At the DFT-r2SCAN level, GdMg2Co [Cmcm] (remark: the magnetic order is undecided) shows a largest atomic magnetic moment of 7.24 μB, a volume magnetization μ$_{0M}$ of 0.86 T, a magnitude of the spin polarisation P at the Fermi energy of 25 % and an E(lowest non-FM order) − E(FM) of -94 meV per magnetic atom.
At the DFT-r2SCAN level, LiGeTaO$_{5}$ [No. 14] (600 K) shows a lattice thermal conductivity along the a axis within a single 100 nm grain of 3.3 W m⁻¹ K⁻¹, a phonon thermal conductivity in the b direction inside one 100 nm grain of 1.9 W m⁻¹ K⁻¹ and a lattice thermal conductivity along the c axis within a single 100 nm grain of 3.2 W m⁻¹ K⁻¹.
At the r²SCAN+rVV10 level, amorphous Ge$_{14}$Sb$_{52}$S$_{34}$ (remark: a learned potential made the glass) shows a ρ of 4.847 g cm⁻³, a Young's modulus of 29.312 GPa, an average CN of 2.897, a mean nearest-neighbour bond distance of 2.627 Å and an energy of formation of -0.056 eV per atom.
According to r²SCAN+rVV10, CsCuCm$_{2}$S$_{4}$ [No. 63] has an enthalpy of formation of -1.8 eV per atom.